Calculated properties

| Formula | Symmetry | System | Theory | Mean distance from Re to its 6 nearest neighbours [Å] | Mean distance from Mo to its 6 nearest neighbours [Å] |
|---|---|---|---|---|---|
| TiTaRe2Mo2 | Pm | 2/2 superlattice | r2SCAN meta-GGA | 2.600 | 2.598 |